1. In5GaP2Sb4 in Cm: PBEsol unit-cell volume 726.2 Å³, number of formula units Z 2
2. PbSn4Te5 in I4/mmm: r²SCAN+rVV10 unit cell volume 644.8 Å³, number of atoms in the cell 20